Simulation summary

Q: What does SevenNet-l3i5 (machine-learned potential) give for Co<sub>5</sub>CuP (#123)?
A: The volume per atom is 11.4 Å³ per atom.